Crystal; Symmetry; Case; Theory; Result
O12 Te1 Y6; R-3, no. 148; -; DFT-r2SCAN; "principal EFG component Vzz at the Y site -13.0 ×10²¹ V/m²; Y quadrupolar asymmetry parameter ηQ 0.33; principal EFG component Vzz at the Te site 2.91 ×10²¹ V/m²; Te quadrupolar asymmetry parameter ηQ 0.00"
In3 Pt4 Sc1; I4/mmm, no. 139; -; DFT-r2SCAN; ρλ along the worst axis 38.9 ×10⁻¹⁶ Ω m²
Sc6Mn2In; Immm; -; DFT-r2SCAN; calculated band gap 0.0 eV
Cu1 Ge2 La2 Pd1; P-6m2, no. 187; Si-on-Ge substitution (Si_Ge) (next to 3 Pd), 25% Si; DFT-r2SCAN; DOS near EF (about ±0.4 eV) 0.552 states/eV per atom
Hf6 Ni2 S1; C2/m, no. 12; -; DFT-r2SCAN; "Drude plasma frequency 2.87 eV; √⟨v_F²⟩ 2.80 ×10⁵ m/s; ρλ 18.1 ×10⁻¹⁶ Ω m²; minimum plasma energy ħω_p 2.06 eV; maximum plasma frequency 3.74 eV; ρ0λ along the best axis 11.9 ×10⁻¹⁶ Ω m²"
Sr2Zn5Ga; Cmcm; -; DFT-r2SCAN; "elastic constant C44 20.2 GPa; elastic constant C55 29.7 GPa; elastic constant C66 22.5 GPa"
As4 La2 O9; P-1, no. 2; -; DFT-r2SCAN; "B/G ratio 1.43; P-wave velocity VP 3.54 km s⁻¹; shear sound velocity 2.13 km s⁻¹; mean sound speed 2.36 km s⁻¹; Debye temperature θD 275 K; κph,min 0.67 W/mK"
defect spinel Zn2Ti3O8; -; free carriers (electrons); r2SCAN + SOC; "thermopower at 600 K for a doping level of 1e+18 cm⁻³ -575 uV/K; thermopower at 600 K for a doping level of 1e+19 cm⁻³ -378 uV/K; thermopower at 600 K for a doping level of 1e+20 cm⁻³ -191 uV/K"